Calculated properties

- layered antiperovskite Li7O2Br3 (space group I4/mmm): r2SCAN meta-GGA net magnetic moment 0.00 μB per formula unit
- orthorhombic Fe5Co6Si (space group Immm): HSE12s magnetic moment 26.06 μB per formula unit
- monoclinic CoNbBr6 (space group C2): r2SCAN+U+rVV10 (remark: the magnetic order is undecided) magnetic moment 2.0 μB/formula unit
- rhombohedral Hf3Pt4 (space group R-3): r2SCAN meta-GGA net moment m per formula unit 0.00 μB
- tetragonal Zr4Sb2O (space group I4/mmm): r2SCAN meta-GGA net magnetic moment 0.00 μB per formula unit
- hexagonal Cr3N (space group P-6m2): HISS (remark: another spin order may be lower) magnetic moment per formula unit 7.04 μB
- Cs3TiCl6 (space group C2/c): r2SCAN+U+rVV10 magnetic moment 1.0 μB per formula unit
- Cs2LiRuH6 (space group P-3m1): r2SCAN meta-GGA magnetic moment per formula unit 1.0 μB
- tetragonal KAuBr2 (space group I4/mcm): r2SCAN+rVV10 total magnetic moment 0.00 μB per formula unit
- triclinic Ho4Zr3O12 (space group P-1): r2SCAN+rVV10 (remark: 4f moments left out) net magnetic moment 0.00 μB per formula unit
- monoclinic Mn2Au2Te (space group C2/m): r2SCAN+rVV10 total spin moment 0.00 μB per formula unit
- cubic MnFeSn2 (space group Fm-3m): WC (remark: another spin order may be lower) total magnetic moment 4.22 μB per formula unit
- orthorhombic TaRh2B2 (space group Imm2): r2SCAN meta-GGA magnetic moment 0.00 μB per formula unit
- tetragonal CsGaO2 (space group I-42d): r2SCAN+U magnetic moment 0.00 μB per formula unit
- TaTi2RuO8 (space group Pmmm): BLYP (remark: another spin order may be lower) total spin moment 1.08 μB/formula unit
- triclinic RbNaP2O6 (space group P1): r2SCAN+rVV10 total spin moment 0.00 μB per formula unit
- monoclinic CrNb5Se8 (space group Pm): r2SCAN meta-GGA (remark: the magnetic order is undecided) net magnetic moment 1.44 μB/formula unit
- Mg3As2 (space group P-4m2): BEEF-vdW total magnetic moment 0.00 μB per formula unit
- monoclinic TlTiVCl6 (space group C2/c): r2SCAN+U+rVV10 total magnetic moment 0.00 μB per formula unit
- rhombohedral Y4BCF (space group R-3m): DFT (PBEsol) (remark: the magnetic order is undecided) net magnetic moment 0.00 μB/formula unit
- cubic Li3NbSeS3 (space group I-43m): HSEsol magnetic moment 0.00 μB per formula unit
- monoclinic LuBi2ReO8 (space group Cm): r2SCAN meta-GGA total magnetic moment 0.00 μB/formula unit
- PrFe4As12 (space group Im-3): r2SCAN meta-GGA (remark: 4f moments left out; the magnetic order is undecided) magnetic moment 0.95 μB/formula unit
- orthorhombic TiSn3O8 (space group Immm): rev-vdW-DF2 total magnetic moment 0.00 μB per formula unit
- rhombohedral Fe3Co3Si2 (space group R3m): BLYP net magnetic moment 10.40 μB/formula unit
- Ca2TiVO6 (space group P-1): PBE+U magnetic moment per formula unit 0.00 μB
- cubic Mn4Pt3ThO12 (space group Im-3): r2SCAN meta-GGA total magnetic moment 14.0 μB/formula unit
- trigonal GdYPd6In (space group P3m1): r2SCAN meta-GGA (remark: another spin order may be lower) magnetic moment per formula unit 7.19 μB
- rhombohedral Li2Mg2S3 (space group R-3m): r2SCAN meta-GGA magnetic moment per formula unit 0.00 μB
- α-MnO2: DFT (PBEsol) (remark: not the ground state) magnetic moment 3.0 μB/formula unit
- tetragonal Ag8Mg16Al7SbTe32 (space group I-42m): HSEsol net moment per formula unit 0.00 μB
- Mn2Si3 (space group P-4c2): r2SCAN meta-GGA total spin moment 2.0 μB per formula unit